[GGA-PBEsol] HgGeBi2 (P3m1): unit-cell volume = 139.5 Å³, number of atoms in the cell = 4
[GGA-PBEsol] ordered Sn0.5Ge0.5 (Pm): unit cell volume = 342.0 Å³, number of atoms in the cell = 12, volume per atom = 28.50 Å³
[r²SCAN] SrCa2LaNi intermetallic (P4/mmm): cell volume V = 182.3 Å³, number of formula units Z = 1
[r²SCAN] NiCu5Be7 intermetallic (R3m): unit-cell volume (hexagonal axes, Z = 3) = 361.9 Å³
[GGA-PBEsol] Pt2SiGe3 (Pm): cell volume = 102.0 Å³, number of atoms in the cell = 6
[SCAN+rVV10] FePt4Zn intermetallic (P4/mmm): conventional cell volume = 83.68 Å³, number of atoms in the cell = 6, volume per atom = 13.95 Å³
[MACE-MPA-0 (a learned potential that was trained on PBE), at its own relaxed structure and not DFT's] Heusler Co2MnSi: conventional cell volume = 176.2 Å³, number of atoms in the cell = 16
[GGA-PBE] ordered LiBr0.2Cl0.8 (R-3m): unit cell volume (hexagonal axes, 30 atoms) = 535.2 Å³, volume per atom = 17.84 Å³
[GGA-PBE] Pb2TiHfO6 (lead titanium hafnium oxide) (Amm2): unit cell volume = 277.7 Å³, number of formula units Z = 2
[GGA-PBEsol] CoIrSb2O8 (P-1): unit cell volume = 134.2 Å³, number of atoms in the cell = 12
[r²SCAN] Sc2ZrN2 (scandium zirconium nitride) (Immm): unit-cell volume = 141.9 Å³, number of formula units Z = 2
[SG4] CsLaO2 (cesium lanthanum oxide) (R-3m): unit cell volume (hexagonal axes) = 247.5 Å³, number of atoms in the cell = 12
[GGA-PBEsol] Ti2GaC MAX phase (P63/mmc): unit cell volume = 107.0 Å³, number of atoms in the cell = 8
[HSE] ordered TiGa0.5Al1.5 (R-3m): unit cell volume (hexagonal axes, 18 atoms) = 280.6 Å³
[PET-OMat-S (machine-learned potential)] Y6Ni6AlGa2 intermetallic (Immm): conventional cell volume (Z = 2) = 560.5 Å³, volume per atom = 18.68 Å³
[rigid-ion Morse (force field)] Sr2ZrTiO6 (Amm2) (remark: doubtful): volume of the unit cell = 266.3 Å³, number of atoms in the cell = 20
[MACE-MPA-0 (machine-learned potential)] ordered YIn0.25Ga0.75Al2 (I4/mmm): unit cell volume = 635.8 Å³, number of atoms in the cell = 32
[GGA-PBEsol] ordered Mg0.25Cd0.25Hg0.5Te (P-42m): unit cell volume = 272.9 Å³, number of atoms in the cell = 8
[r²SCAN] W9C (Amm2): unit cell volume = 2376 Å³, number of atoms in the cell = 160
[r²SCAN] Ra2Cu2US5 (radium copper uranium sulfide) (C2/m): volume of the unit cell = 490.6 Å³, number of formula units Z = 2
[r²SCAN] ZrNiIr intermetallic (P63/mmc): unit-cell volume (6 atoms) = 89.76 Å³, volume per atom = 14.96 Å³
[HSEsol+SOC] NaScCu2Cl6 (sodium scandium copper chloride) (R-3): unit cell volume (hexagonal axes, 30 atoms) = 675.1 Å³
[rVV10] PdNb2S4Se2 (C2/m): volume of the conventional unit cell = 376.2 Å³, number of atoms in the cell = 18
[GGA-PBEsol] Nb5V intermetallic (C2/m): unit-cell volume = 201.6 Å³, number of formula units Z = 2
[r²SCAN] Ga-1212 (Sr2PrCu2GaO7): volume of the conventional unit cell = 696.3 Å³, number of atoms in the cell = 52
[r²SCAN] SrSc4Pt5 (P4/mmm): unit-cell volume (Z = 1) = 189.4 Å³, volume per atom = 18.94 Å³
[GGA-PBEsol] Pb3CdTe4 (Pmmm): cell volume (8 atoms) = 254.7 Å³
[r2SCAN+rVV10] 2H-NbSe2: unit cell volume (6 atoms) = 135.7 Å³, volume per atom = 22.61 Å³
[r²SCAN] Pb2TeO5 (C2/c): volume of the conventional unit cell (32 atoms) = 474.9 Å³
[BEEF-vdW] Cs2CrO4 (cesium chromium oxide) (Pnma): cell volume V (28 atoms) = 654.4 Å³, volume per atom = 23.37 Å³
[HSE] TiWO5 (titanium tungsten oxide) (P-1): conventional cell volume (14 atoms) = 156.8 Å³, volume per atom = 11.20 Å³
[GGA-PBEsol] Be2CuGaTe4 (beryllium copper gallium telluride) (I-42m): cell volume = 390.2 Å³, number of atoms in the cell = 16